DFT results

[r2SCAN with spin–orbit coupling] dmitryivanovite (monocalcium aluminate), electron carriers: Seebeck coefficient at 300 K (doping 1e+18 per cm³) = -386 μV/K, Seebeck coefficient at 300 K (doping 1e+19 per cm³) = -197 μV/K, Seebeck coefficient at 300 K (doping 1e+20 per cm³) = -60 μV/K
[HSE06] orthorhombic Gd₂SnS₅ (gadolinium tin sulfide) (space group Pbam): computed least direct gap = 0.92 eV, computed band gap with spin-orbit coupling = 0.86 eV
[HSE06] orthorhombic CaB₂H₈ (space group Fddd): computed least direct gap = 4.45 eV
[HSE06] hexagonal tungsten mononitride (space group P-6m2), +2% biaxial strain in the (10-10) plane, other dimensions held: lowest optical phonon at the zone centre (negative if imaginary) = 422.0 cm⁻¹
[GGA-PBEsol] orthorhombic potassium aluminate (space group Pna2₁): lowest optical phonon at the zone centre (negative if imaginary) = 67.61 cm⁻¹
[r2SCAN+rVV10] Al(111) on PtCoO2(01−12) (delafossite structure) (remark: this method failed its lab check): work of separation = 2.70 J/m², work of adhesion (at most twice the metal's surface energy) = 2.06 J/m², contact angle = 0 degrees
[r²SCAN] orthorhombic Mg₂Pt₅Si₃ (magnesium platinum silicide) (space group Cmc2₁): computed band gap with spin-orbit coupling = 0.00 eV
[HSE06] hexagonal Zn₄ScAlO₇ (zinc scandium aluminum oxide) (space group P6₃/mmc): computed smallest direct gap = 3.673 eV
[r²SCAN] orthorhombic intermetallic NbIrZn (space group Pnma): bulk modulus = 150 GPa
[MACE-MPA-0 (machine-learned potential)] monoclinic intermetallic Cu₂Pd₅ (space group C2/m) (remark: without LO-TO splitting): highest zone-center phonon frequency = 196 cm⁻¹
[HSE06 with spin–orbit coupling] monoclinic BaAs₂P (space group C2/m), electron carriers: Seebeck coefficient at 600 K (doping 1e+18 per cm³) = -516 μV/K, Seebeck coefficient at 600 K (doping 1e+19 per cm³) = -319 μV/K, Seebeck coefficient at 600 K (doping 1e+20 per cm³) = -138 μV/K, Seebeck coefficient at 600 K (doping 1e+21 per cm³) = -62 μV/K
[r2SCAN+rVV10] orthorhombic K₂NaScAs₂ (potassium sodium scandium arsenide) (space group Ibam): hole mass (along c) = 0.59 m_e, hole mass (along a) = 1.1 m_e
[GGA-PBEsol] tetragonal AgAl₃As₂Te₂ (space group P-4m2), -0.8% biaxial strain in the (100) plane (remark: doubtful): mean electronic relative permittivity = 9.539, long-wavelength refractive index (mean over directions) = 3.088
[r²SCAN] tetragonal PtSnO₄ (platinum tin oxide) (space group I4₁md): electronic permittivity = 6.49, ionic permittivity = 5.34, refractive index = 2.55, birefringence = 0.121, reflectance below the gap = 0.190, electronic polarisability = 10.6 Å³ per formula unit
[r2SCAN+rVV10] orthorhombic Mg₃MnTe₄ (magnesium manganese telluride) (space group Pmn2₁), at 300 K: median free path (heat carriers) = 140 nm, median speed (heat carriers) = 1.7 km/s, median lifetime (heat carriers) = 86 ps
[HSE06] Na2US3 (space group C2/m): largest spin moment on one atom = 2.022 μB
[HSE06] trigonal sodium fluorotitanate (space group P321): net magnetic moment = 0.00 μB per atom
[r2SCAN+rVV10 with HSE06 band edges] orthorhombic ordered W₀.₅Mo₀.₅Se₂ (space group Cmm2), niobium incorporated on the tungsten sublattice, in the growth that favours it most: formation energy with Fermi level at valence band top (charge 0) = 0.24 eV, formation energy with Fermi level at valence band top (charge -1) = 0.34 eV
[PET-OMat-S (machine-learned potential)] monoclinic TiMoTaC₃ (titanium molybdenum tantalum carbide) (space group C2/m): transverse speed of sound in a polycrystal = 4.377 km/s, elastic Debye temperature = 658.4 K
[r2SCAN+rVV10] orthorhombic KAuO₂ (010)/monoclinic Ga₂O₃ (100) interface: work of separation = 0.355 J/m², shortest distance across = 3.06 Å, interface dipole = -1.04 eV
[r²SCAN] Sc2PdPt (space group P4/mmm): nearest neighbours (Sc–Pd) = 2.85 Å, nearest neighbours (Sc–Pt) = 2.85 Å
[r2SCAN+rVV10] trigonal SiO₂ (10-10)/tetragonal Bi₂MgO₆ (101) interface: shortest distance across = 1.58 Å
[r²SCAN] Sr2La2O5 (space group C2/c), (13-2) surface: surface ionization energy = 3.77 eV
[r²SCAN] trigonal intermetallic ScMg₃Cu₈ (space group P3m1): absorption of a small sphere in water (400 to 700 nm) = 20 μm²/μm³, absorption of a small sphere in water (700 to 1350 nm) = 3.2 μm²/μm³